First-principles data

Compound; Space group; Method; Result
FrGdSe₂; No. 166; r2SCAN+rVV10; Weiss temperature θW -11 K
La₄Cd₂TlIn; No. 166; r2SCAN meta-GGA; "La-site μ_spin magnitude (incl. SOC) 0.22 μ_B; total spin magnetization with SOC 1.98 μB per formula unit"